Measured properties

When NpFe2 (Fd-3m, cubic Laves phase (MgCu2 type), for Fe) is measured, the ordered moment is 1.1 μB.